BaSrLaWO6 (space group P-1) was studied in r²SCAN+U, where its stiffness matrix element C45 equals -1.5 GPa, its stiffness matrix element C46 equals -6.6 GPa and its stiffness matrix element C56 equals 2.5 GPa.
TcH3C2O2Cl2 (space group P-1) was studied in r²SCAN+rVV10, where its stiffness matrix element C11 equals 37.8 GPa, its stiffness matrix element C12 equals 7.6 GPa, its stiffness matrix element C13 equals 8.1 GPa, its stiffness matrix element C22 equals 23.6 GPa, its stiffness matrix element C23 equals 6.2 GPa and its stiffness matrix element C33 equals 27.6 GPa.
Within r²SCAN, La2MgTiO6 (space group C2/m) is found to have a stiffness matrix element C11 of 292 GPa, a stiffness matrix element C12 of 89.3 GPa, a stiffness matrix element C13 of 106 GPa, a stiffness matrix element C22 of 295 GPa, a stiffness matrix element C23 of 94.4 GPa and a stiffness matrix element C33 of 303 GPa.
MoAl4 (space group Cm) was studied in r²SCAN, where its stiffness matrix element C11 equals 262 GPa, its stiffness matrix element C12 equals 64.9 GPa, its stiffness matrix element C13 equals 45.4 GPa, its stiffness matrix element C22 equals 239 GPa, its stiffness matrix element C23 equals 57.7 GPa and its stiffness matrix element C33 equals 247 GPa.
Within r²SCAN, Ca2MgCu2 (space group Immm) is found to have a stiffness matrix element C44 of 15.6 GPa, a stiffness matrix element C55 of 29.5 GPa and a stiffness matrix element C66 of 22.5 GPa.
Within r²SCAN+rVV10 and r²SCAN, Ba3Sr3As4P2 (space group P-62m) is found to have a stiffness matrix element C11 of 70.2 GPa, a stiffness matrix element C12 of 32.8 GPa, a stiffness matrix element C13 of 26.5 GPa, a stiffness matrix element C33 of 68.8 GPa and a stiffness matrix element C44 of 24.8 GPa.
Within r²SCAN, Ti2Co2Cu2GaAl (space group P-4m2) is found to have a stiffness matrix element C11 of 289 GPa, a stiffness matrix element C12 of 52.7 GPa, a stiffness matrix element C13 of 123 GPa, a stiffness matrix element C33 of 216 GPa, a stiffness matrix element C44 of 118 GPa and a stiffness matrix element C66 of 46.5 GPa.
Within r²SCAN, Sr3VN3 (space group Cmcm) is found to have a stiffness matrix element C11 of 126 GPa, a stiffness matrix element C12 of 49.5 GPa, a stiffness matrix element C13 of 46.4 GPa, a stiffness matrix element C22 of 137 GPa, a stiffness matrix element C23 of 46.0 GPa and a stiffness matrix element C33 of 146 GPa.